DFT results

Crystal, Space group, Theory, Result
hexagonal WGe2, "P6222, No. 180", LAK, volume of the conventional unit cell 138.1 Å³; number of atoms in the cell 9; volume per atom 15.34 Å³
alpha-quartz SiO2, -, PBE, volume of the conventional unit cell (Z = 3) 120.9 Å³
Ti3W5, Im-3m, r2SCAN+D3(BJ)-ATM, volume of the unit cell 250.8 Å³; number of atoms in the cell 16
cubic Ra2BiFeO6, "Fm-3m, No. 225", r2SCAN+U, conventional cell volume (Z = 4) 586.8 Å³; volume per atom 14.67 Å³
orthorhombic Ca2Si, "Pnma, No. 62", PBEsol, conventional cell volume (12 atoms) 319.7 Å³
monoclinic CrPTe3, "C2/m, No. 12", rev-vdW-DF2, unit cell volume (20 atoms) 539.3 Å³
rhombohedral CsInI2, "R-3m, No. 166", r2SCAN+rVV10, "unit cell volume (hexagonal axes, Z = 3) 581.0 Å³"
orthorhombic InAlAsSb, "Pmm2, No. 25", PBE, cell volume V (4 atoms) 118.6 Å³
rhombohedral Hg7Se3Te4, "R3m, No. 160", HISS, unit cell volume (hexagonal axes) 1347 Å³; number of formula units Z 3
orthorhombic LaMg2Ga4, "Immm, No. 71", r2SCAN, unit cell volume (14 atoms) 305.9 Å³; volume per atom 21.85 Å³
Ta2WTe3S3, Cm, rev-vdW-DF2, volume of the conventional unit cell 406.7 Å³; number of atoms in the cell 18; volume per atom 22.60 Å³
orthorhombic Sb2Te3, "Pnma, No. 62", revPBE+D3(BJ), unit cell volume (20 atoms) 624.6 Å³; volume per atom 31.23 Å³